Simulation summary

r2SCAN meta-GGA run on CrFe₂Li₃O₆ (C2/m) finished: cell volume V (Z = 2) = 214.1 Å³
r2SCAN meta-GGA run on hexagonal diplatinum silicide finished: cell volume V = 131.4 Å³, number of atoms in the cell = 9
r²SCAN+D3(BJ)-ATM run on MgPd6Ga (P4/mmm) finished: cell volume V = 118.3 Å³, number of atoms in the cell = 8
DFT (PBEsol) run on CuF₆GaK₂ (C2/m) finished: cell volume V = 361.4 Å³, number of atoms in the cell = 20
r²SCAN+rVV10 run on C₁₈H₁₅Cl₂NO₃ (P1̄) finished: cell volume V (78 atoms) = 814.3 Å³, volume per atom = 10.44 Å³
PBE+D3(BJ) run on TaReS2Te2 (P-6m2) finished: cell volume V (6 atoms) = 119.8 Å³
PET-OMAD-S (machine-learned potential) run on PtTi (P213) finished: cell volume V = 124.8 Å³, number of atoms in the cell = 8
SevenNet-0 (machine-learned potential) run on Al₂N₄ScY (Cm) finished: cell volume V = 178.7 Å³, number of atoms in the cell = 16
r2SCAN meta-GGA run on BiPt₂Te₃ (P3̄m1) finished: cell volume V = 312.5 Å³, number of formula units Z = 2, volume per atom = 26.04 Å³
RPBE run on In4P3As (R-3m) finished: cell volume V (hexagonal axes, 24 atoms) = 551.1 Å³
DFT (PBE) run on ilmenite cadmium metastannate finished: cell volume V (hexagonal axes, Z = 6) = 413.7 Å³
DFT (PBEsol) run on Ni2Pd6Te (Cmmm) finished: cell volume V = 273.2 Å³, number of atoms in the cell = 18
r2SCAN meta-GGA run on BN (Fm-3m) finished: cell volume V = 42.56 Å³, number of formula units Z = 4, volume per atom = 5.320 Å³
HSE06 hybrid DFT run on CdCl₃ (C2) finished: cell volume V = 562.5 Å³, number of atoms in the cell = 16
r2SCAN meta-GGA run on Ge₄Si₂V₃ (C2) finished: cell volume V = 247.7 Å³, number of atoms in the cell = 18
PET-OMAD-S (machine-learned potential) run on Hg5ZnS5Se (P2) finished: cell volume V = 296.2 Å³, number of atoms in the cell = 12
DFT (PBEsol) run on InAlB2P4 (P3m1) finished: cell volume V = 133.7 Å³, number of formula units Z = 1
r2SCAN meta-GGA run on HgNa₂S₂ (I4/mmm) finished: cell volume V = 258.6 Å³, number of atoms in the cell = 10, volume per atom = 25.86 Å³
SevenNet-l3i5 (machine-learned potential) run on Ge₂MnRe (P2₁) finished: cell volume V = 116.3 Å³, number of atoms in the cell = 8
rVV10 run on A15 trivanadium silicide finished: cell volume V (Z = 2) = 104.7 Å³
r²SCAN+U run on F₆MnRe (R3̄) finished: cell volume V (hexagonal axes) = 340.1 Å³, number of formula units Z = 3, volume per atom = 14.17 Å³
DFT (PBEsol) run on Al4P3As (Amm2) finished: cell volume V (16 atoms) = 336.8 Å³
GFN1-xTB (tight binding) run on N₄Si₂Zr (Pm) finished: cell volume V = 176.9 Å³, number of formula units Z = 2
LAK run on indium nitride (P6₃/mmc) finished: cell volume V (Z = 2) = 53.56 Å³